DFT results

r2SCAN with HSE06 band edges run on crystalline Ta3ZrN4 in contact with amorphous HfSiO4, interfacial oxygen 2 nm⁻² (remark: a learned potential made the glass; doubtful) finished: Φ_Bp = 2.992 eV
r2SCAN+rVV10 with HSE06 band edges run on monolayer BiOBr on RuO2(110) (remark: this method failed a lab check: a barrier's change between two contacts, against spectra) finished: Φ_Bp = 2.76 eV
r2SCAN with HSE06 band edges run on crystalline NbN in contact with amorphous Al2O3, interfacial oxygen 4.5 nm⁻² (remark: a learned potential made the glass; doubtful) finished: Φ_Bp = 3.028 eV
r2SCAN with HSE06 band edges run on largely disordered IrPb on amorphous Al2O3 with 7 O/nm² between them (remark: a learned potential made the glass; doubtful) finished: Φ_Bp = 3.026 eV
r2SCAN with HSE06 band edges run on Zn on amorphous SiO2 (remark: a learned potential made the glass; doubtful) finished: Φ_Bp = 5.13 eV
r2SCAN with hybrid band edges run on amorphous HfO2 in contact with 4H-SiC(0001) (remark: a learned potential made the glass; this method failed its lab check) finished: VBO (4H-SiC relative to HfO2) = 2.10 eV, barrier from the valence band of 4H-SiC to the conduction band of HfO2 = 3.93 eV; vs observed: the interface of SiC with HfO2 (amorphous): valence band offset = 1.74 eV (in size, film, approximate)
r2SCAN with HSE06 band edges run on largely disordered BaRe in contact with amorphous HfO2 (remark: a learned potential made the glass; doubtful) finished: Φ_Bp = 4.745 eV
r2SCAN with HSE06 band edges run on crystalline Nb3ZrN4 in contact with amorphous ZrO2, interfacial oxygen 4.5 nm⁻² (remark: a learned potential made the glass; doubtful) finished: Φ_Bp = 3.343 eV
r2SCAN with HSE06 band edges run on Cu3Co on amorphous SiO2 (remark: a learned potential made the glass; doubtful) finished: Φ_Bp = 5.10 eV
r2SCAN with dielectric-dependent hybrid r2SCAN band edges run on amorphous MgO in contact with Si(100) (remark: a learned potential made the glass; this method failed its lab check) finished: VBO (Si relative to MgO) = 3.23 eV, barrier from the valence band of Si to the conduction band of MgO = 2.59 eV
r2SCAN with HSE06 band edges run on largely disordered LuTi in contact with amorphous Al2O3, interfacial oxygen 2 nm⁻² (remark: a learned potential made the glass; doubtful) finished: Φ_Bp = 5.001 eV
r2SCAN with hybrid band edges run on amorphous Si0.5Ta0.5O1.93N0.21 in contact with 4H-SiC (remark: a learned potential made the glass) finished: VBO (4H-SiC relative to Si0.5Ta0.5O1.93N0.21) = 2.089 eV
r2SCAN with hybrid band edges run on amorphous Ca2Ga2O5 in contact with 4H-SiC (remark: a learned potential made the glass) finished: VBO (4H-SiC relative to Ca2Ga2O5) = 2.965 eV
r2SCAN with HSE06 band edges run on crystalline Be in contact with amorphous Al2O3 (remark: a learned potential made the glass; doubtful) finished: Φ_Bp = 3.792 eV
r2SCAN with HSE06 band edges run on Re3Ba on amorphous HfO2 (remark: a learned potential made the glass; doubtful) finished: Φ_Bp = 4.53 eV
r2SCAN with HSE06 band edges run on Ti3Pt in contact with amorphous Al2O3 (remark: a learned potential made the glass; doubtful) finished: Φ_Bp = 4.564 eV